DFT results

Q: What does r2SCAN with HSE06 band edges give for Mn on Zr's site in Zr3TiO8 (space group I-42m) (site 4d at 0 0.5 0.25)?
A: The zero phonon line (electron capture at charge 0) is 2.73 eV, the relaxation energy (electron capture at charge 0) is 1.17 eV, the mean phonon energy (electron capture at charge 0) is 65 meV, the lower bound on the Huang Rhys factor (electron capture at charge 0) is 18.0, the classical barrier to nonradiative capture (electron capture at charge 0) is 0.53 eV and the emission peak if radiative (electron capture at charge 0) is 1.56 eV.

Task: estimate the r2SCAN with HSE06 band edges result for an O-site vacancy (V_O) in Ag2CdO4 (space group #88).
Answer: zero phonon line (hole capture at charge 0) 1.11 eV, relaxation energy (hole capture at charge 0) 0.14 eV, emission peak if radiative (hole capture at charge 0) 0.97 eV and emission width at 300 K (hole capture at charge 0) 0.20 eV

Task: estimate the r2SCAN with HSE06 band edges result for an O-site vacancy (V_O) in Pb2SmAl3O8 (space group #224) (crystallographic site 8e, x/a = 0.14, y/b = 0.14, z/c = 0.14) (remark: The perfect crystal gains by a distortion that a defect or a carrier set off in another calculation, so it is probably unstable at 0 K, and these numbers are for the undistorted form).
Answer: zero phonon line (electron capture at charge +2) 2.14 eV, relaxation energy (electron capture at charge +2) 1.14 eV, mean phonon energy (electron capture at charge +2) 25 meV, lower bound on the Huang Rhys factor (electron capture at charge +2) 44.8, classical barrier to nonradiative capture (electron capture at charge +2) 0.22 eV and emission peak if radiative (electron capture at charge +2) 1.01 eV

Task: estimate the r2SCAN with HSE06 band edges result for Co substituting for W (Co_W) in rubidium tungstate (space group #12).
Answer: zero phonon line (hole capture at charge -2) 4.79 eV, relaxation energy (hole capture at charge -2) 1.10 eV, mean phonon energy (hole capture at charge -2) 59 meV, lower bound on the Huang Rhys factor (hole capture at charge -2) 18.5, classical barrier to nonradiative capture (hole capture at charge -2) 3.12 eV and emission peak if radiative (hole capture at charge -2) 3.70 eV

Task: estimate the r2SCAN with HSE06 band edges result for a Sr-site vacancy (V_Sr) in Sr3GeO5 (space group #130) (Wyck. 8f, x/a = 0.06, y/b = 0.94, z/c = 0.25).
Answer: zero phonon line (electron capture at charge -1) 3.31 eV, relaxation energy (electron capture at charge -1) 0.76 eV, mean phonon energy (electron capture at charge -1) 40 meV, lower bound on the Huang Rhys factor (electron capture at charge -1) 19.2, classical barrier to nonradiative capture (electron capture at charge -1) 2.13 eV and emission peak if radiative (electron capture at charge -1) 2.55 eV

Task: estimate the r2SCAN with HSE06 band edges result for Zr substituting for Y (Zr_Y) in Y2ZnS4 (space group #62) (Wyckoff site 4a, x = 0, y = 0, z = 0).
Answer: zero phonon line (hole capture at charge 0) 2.44 eV, relaxation energy (hole capture at charge 0) 0.40 eV, mean phonon energy (hole capture at charge 0) 38 meV, lower bound on the Huang Rhys factor (hole capture at charge 0) 10.6, classical barrier to nonradiative capture (hole capture at charge 0) 2.59 eV and emission peak if radiative (hole capture at charge 0) 2.04 eV

Q: What does r2SCAN with HSE06 band edges give for a vanadium-on-In antisite in wolframite-type indium vanadate (space group #13) (remark: further charges may be stable)?
A: The zero phonon line (hole capture at charge +1) is 2.11 eV, the relaxation energy (hole capture at charge +1) is 0.66 eV, the mean phonon energy (hole capture at charge +1) is 76 meV and the emission peak if radiative (hole capture at charge +1) is 1.45 eV.

Q: What does r2SCAN with HSE06 band edges give for a Ta-on-Li antisite (Ta_Li) in ferroelectric lithium tantalate (remark: further charges may be stable)?
A: The zero phonon line (hole capture at charge +3) is 4.33 eV, the relaxation energy (hole capture at charge +3) is 1.05 eV, the mean phonon energy (hole capture at charge +3) is 77 meV, the lower bound on the Huang Rhys factor (hole capture at charge +3) is 13.7, the classical barrier to nonradiative capture (hole capture at charge +3) is 2.54 eV and the emission peak if radiative (hole capture at charge +3) is 3.27 eV.

Task: estimate the r2SCAN+rVV10 with HSE06 band edges result for F substituting for S (F_S) in stibnite antimony(III) sulfide (Wyckoff site 4c, atomic coordinates 0.38, 0.25, 0.56) (remark: further charges may be stable).
Answer: zero phonon line (hole capture at charge -1) 1.26 eV, relaxation energy (hole capture at charge -1) 0.73 eV, mean phonon energy (hole capture at charge -1) 14 meV, lower bound on the Huang Rhys factor (hole capture at charge -1) 53.9, classical barrier to nonradiative capture (hole capture at charge -1) 0.09 eV and emission peak if radiative (hole capture at charge -1) 0.53 eV

Q: What does r2SCAN with HSE06 band edges give for a native O interstitial (O_i) in La4Al2O9 (space group #14) (remark: further charges may be stable)?
A: The zero phonon line (electron capture at charge 0) is 3.09 eV.

Q: What does r2SCAN+rVV10 with HSE06 band edges give for Se on Hg's site in HgCd3Se4 (space group P-43m)?
A: The zero phonon line (electron capture at charge +1) is 0.68 eV, the relaxation energy (electron capture at charge +1) is 0.54 eV, the mean phonon energy (electron capture at charge +1) is 18 meV and the classical barrier to nonradiative capture (electron capture at charge +1) is 0.01 eV.

Q: What does r2SCAN+rVV10 with HSE06 band edges give for C substituting for As (C_As) in Li2Ba2SbAs (space group #187)?
A: The zero phonon line (hole capture at charge -1) is 0.83 eV, the relaxation energy (hole capture at charge -1) is 0.36 eV, the mean phonon energy (hole capture at charge -1) is 25 meV, the lower bound on the Huang Rhys factor (hole capture at charge -1) is 14.0, the classical barrier to nonradiative capture (hole capture at charge -1) is 0.16 eV and the emission peak if radiative (hole capture at charge -1) is 0.47 eV.

Task: estimate the r2SCAN with HSE06 band edges result for a Mg-site vacancy (V_Mg) in corundum-type Mg4Nb2O9 (crystallographic site 4d, x/a = 1/3, y/b = 2/3, z/c = 0.02).
Answer: zero phonon line (electron capture at charge -1) 3.80 eV, relaxation energy (electron capture at charge -1) 1.40 eV, mean phonon energy (electron capture at charge -1) 59 meV, lower bound on the Huang Rhys factor (electron capture at charge -1) 23.9, classical barrier to nonradiative capture (electron capture at charge -1) 1.03 eV and emission peak if radiative (electron capture at charge -1) 2.40 eV

Task: estimate the r2SCAN+rVV10 with HSE06 band edges result for Re substituting for Mo (Re_Mo) in WMoS4 (space group #187).
Answer: zero phonon line (hole capture at charge 0) 0.91 eV, relaxation energy (hole capture at charge 0) 0.19 eV, mean phonon energy (hole capture at charge 0) 24 meV, lower bound on the Huang Rhys factor (hole capture at charge 0) 8.0, classical barrier to nonradiative capture (hole capture at charge 0) 0.69 eV and emission peak if radiative (hole capture at charge 0) 0.72 eV

Q: What does r2SCAN with HSE06 band edges give for Li substituting for Sr (Li_Sr) in Ba6SrZr(BO3)6 (space group #148) (remark: further charges may be stable)?
A: The zero phonon line (electron capture at charge 0) is 4.36 eV, the relaxation energy (electron capture at charge 0) is 1.25 eV, the mean phonon energy (electron capture at charge 0) is 82 meV, the classical barrier to nonradiative capture (electron capture at charge 0) is 1.94 eV, the emission peak if radiative (electron capture at charge 0) is 3.11 eV and the emission width at 300 K (electron capture at charge 0) is 0.78 eV.

Task: estimate the r2SCAN with HSE06 band edges result for a N-on-W antisite (N_W) in YWN3 (space group #15).
Answer: zero phonon line (electron capture at charge 0) 2.15 eV, relaxation energy (electron capture at charge 0) 0.62 eV, mean phonon energy (electron capture at charge 0) 70 meV, lower bound on the Huang Rhys factor (electron capture at charge 0) 8.8, classical barrier to nonradiative capture (electron capture at charge 0) 0.95 eV and emission peak if radiative (electron capture at charge 0) 1.53 eV